Calculated properties

triclinic K2GeSe3 (P-1), free holes; r2SCAN + SOC; S at carrier concentration 1e+18 cm⁻³ and T = 600 K: 763 uV/K; S at carrier concentration 1e+19 cm⁻³ and T = 600 K: 565 uV/K; S at carrier concentration 1e+20 cm⁻³ and T = 600 K: 367 uV/K; S at carrier concentration 1e+21 cm⁻³ and T = 600 K: 170 uV/K
rhombohedral Pb8ZnB6O18 (R-3), free holes; r2SCAN + SOC; S at carrier concentration 1e+18 cm⁻³ and T = 600 K: 742 uV/K; S at carrier concentration 1e+19 cm⁻³ and T = 600 K: 543 uV/K; S at carrier concentration 1e+20 cm⁻³ and T = 600 K: 346 uV/K; S at carrier concentration 1e+21 cm⁻³ and T = 600 K: 153 uV/K
tetragonal AgSrTeF (P4/nmm), mobile electrons; r2SCAN + SOC; S at carrier concentration 1e+18 cm⁻³ and T = 600 K: -415 uV/K; S at carrier concentration 1e+19 cm⁻³ and T = 600 K: -225 uV/K; S at carrier concentration 1e+20 cm⁻³ and T = 600 K: -79 uV/K
Nb9VO25 (I-4), holes; r2SCAN + SOC (remark: The holes are so heavy that they may hop rather than move in bands, which the calculation assumes); S at carrier concentration 1e+18 cm⁻³ and T = 600 K: 743 uV/K; S at carrier concentration 1e+19 cm⁻³ and T = 600 K: 545 uV/K; S at carrier concentration 1e+20 cm⁻³ and T = 600 K: 347 uV/K; S at carrier concentration 1e+21 cm⁻³ and T = 600 K: 157 uV/K
Ca2Ag3AsO6 (C2/m), holes; r2SCAN + SOC; S at carrier concentration 1e+18 cm⁻³ and T = 600 K: 716 uV/K; S at carrier concentration 1e+19 cm⁻³ and T = 600 K: 519 uV/K; S at carrier concentration 1e+20 cm⁻³ and T = 600 K: 325 uV/K; S at carrier concentration 1e+21 cm⁻³ and T = 600 K: 158 uV/K
GeSe (R-3m), electrons; r2SCAN + SOC (remark: The undoped crystal's own electrons and holes change the coefficient by 10 μV/K or more up to 10¹⁹ per cm³ at 300 K, up to 10²⁰ at 600 K and up to 10²⁰ at 900 K, and the second set's often at heavier doping and lower temperature too. Those values hang on the gap, and on giving electrons and holes the same relaxation time. r2SCAN usually makes a gap too narrow. HSE06 gives these bands a gap of 0.19 eV); S at carrier concentration 1e+18 cm⁻³ and T = 600 K: -92 uV/K; S at carrier concentration 1e+19 cm⁻³ and T = 600 K: -113 uV/K; S at carrier concentration 1e+20 cm⁻³ and T = 600 K: -182 uV/K; S at carrier concentration 1e+21 cm⁻³ and T = 600 K: -77 uV/K
tetragonal K3SiF7 (P4/mbm), mobile electrons; HSE06 + SOC; S at carrier concentration 1e+18 cm⁻³ and T = 600 K: -505 uV/K; S at carrier concentration 1e+19 cm⁻³ and T = 600 K: -309 uV/K; S at carrier concentration 1e+20 cm⁻³ and T = 600 K: -132 uV/K
monoclinic Ca5P8 (C2/m), free holes; r2SCAN + SOC; S at carrier concentration 1e+18 cm⁻³ and T = 600 K: 642 uV/K; S at carrier concentration 1e+19 cm⁻³ and T = 600 K: 444 uV/K; S at carrier concentration 1e+20 cm⁻³ and T = 600 K: 252 uV/K; S at carrier concentration 1e+21 cm⁻³ and T = 600 K: 99 uV/K
monoclinic Ti2ZrPb3O9 (Cm), mobile electrons; r2SCAN + SOC; S at carrier concentration 1e+18 cm⁻³ and T = 600 K: -681 uV/K; S at carrier concentration 1e+19 cm⁻³ and T = 600 K: -482 uV/K; S at carrier concentration 1e+20 cm⁻³ and T = 600 K: -284 uV/K; S at carrier concentration 1e+21 cm⁻³ and T = 600 K: -96 uV/K
K2NiF4-type Ca2SiO4, free holes; r2SCAN + SOC; S at carrier concentration 1e+18 cm⁻³ and T = 600 K: 731 uV/K; S at carrier concentration 1e+19 cm⁻³ and T = 600 K: 533 uV/K; S at carrier concentration 1e+20 cm⁻³ and T = 600 K: 337 uV/K; S at carrier concentration 1e+21 cm⁻³ and T = 600 K: 157 uV/K
monoclinic In2Zn3F8 (C2/m), mobile electrons; HSE06 + SOC; S at carrier concentration 1e+18 cm⁻³ and T = 600 K: -680 uV/K; S at carrier concentration 1e+19 cm⁻³ and T = 600 K: -482 uV/K; S at carrier concentration 1e+20 cm⁻³ and T = 600 K: -288 uV/K; S at carrier concentration 1e+21 cm⁻³ and T = 600 K: -117 uV/K
orthorhombic InBi3O7 (C2221), free holes; HSE06 + SOC; S at carrier concentration 1e+18 cm⁻³ and T = 600 K: -93 uV/K; S at carrier concentration 1e+19 cm⁻³ and T = 600 K: 22 uV/K; S at carrier concentration 1e+20 cm⁻³ and T = 600 K: 348 uV/K; S at carrier concentration 1e+21 cm⁻³ and T = 600 K: 192 uV/K